{"compound": "LiNbO3-type MgTiO₃", "method": "r2SCAN", "unit cell volume (hexagonal axes) [Å³]": 305.8, "number of formula units Z": 6, "volume per atom [Å³]": 10.19}
{"compound": "Nd₂Ti₂O₅Se₂", "space_group": "Cmmm, No. 65", "method": "r2SCAN", "conventional cell volume (22 atoms) [Å³]": 403.7}
{"compound": "Hf3S4Te2", "space_group": "C2/m", "method": "rVV10", "cell volume V [Å³]": 482.8, "number of atoms in the cell": 18, "volume per atom [Å³]": 26.82}
{"compound": "KLuTe2", "space_group": "R-3m", "method": "r2SCAN-L", "volume of the unit cell (hexagonal axes) [Å³]": 411.0, "number of formula units Z": 3, "volume per atom [Å³]": 34.25}
{"compound": "ZrTiGe₂O₈", "space_group": "Immm, No. 71", "method": "PBE", "unit cell volume [Å³]": 259.9, "number of formula units Z": 2}
{"compound": "CsLiSnBr₆", "space_group": "P312, No. 149", "method": "r2SCAN+rVV10", "cell volume (Z = 1) [Å³]": 330.8}
{"compound": "Hf₂Ti₂CN", "space_group": "Cmmm, No. 65", "method": "SevenNet-l3i5 (machine-learned potential)", "unit-cell volume [Å³]": 173.1, "number of formula units Z": 2}
{"compound": "MnIr₃", "space_group": "Cmcm, No. 63", "method": "r2SCAN", "unit cell volume (Z = 4) [Å³]": 222.1}
{"compound": "AgHg₂GaTe₄", "space_group": "I-42m, No. 121", "method": "r2SCAN+rVV10", "conventional cell volume [Å³]": 520.0, "number of formula units Z": 2, "volume per atom [Å³]": 32.50}
{"compound": "Na₂ZnHgH₆", "space_group": "Fm-3m, No. 225", "method": "PET-MAD-S 1.6 (machine-learned potential)", "unit cell volume [Å³]": 439.2, "number of atoms in the cell": 40, "volume per atom [Å³]": 10.98}
{"compound": "Ga₅Al₃Sb₂As₆", "space_group": "Amm2, No. 38", "method": "r2SCAN", "unit cell volume (32 atoms) [Å³]": 776.4, "volume per atom [Å³]": 24.26}
{"compound": "Be₅(SO₄)₃Cl₄", "space_group": "P-4, No. 81", "method": "HSE06", "unit cell volume [Å³]": 333.6, "number of formula units Z": 1, "volume per atom [Å³]": 13.90}
{"compound": "Rb₅O₂Cl", "space_group": "I4/mcm, No. 140", "method": "r2SCAN+rVV10", "volume of the unit cell [Å³]": 841.6, "number of atoms in the cell": 32}
{"compound": "Cs₂BaPbSb₂", "space_group": "Pmc2₁, No. 26", "method": "r2SCAN+rVV10", "cell volume (12 atoms) [Å³]": 507.7, "volume per atom [Å³]": 42.31}
{"compound": "InBN₂", "space_group": "R3, No. 146", "method": "PBE+D3(BJ)", "volume of the conventional unit cell (hexagonal axes) [Å³]": 447.0, "number of atoms in the cell": 36}
{"compound": "NbTe2", "space_group": "R3m", "method": "rev-vdW-DF2", "volume of the unit cell (hexagonal axes, 9 atoms) [Å³]": 238.3, "volume per atom [Å³]": 26.48}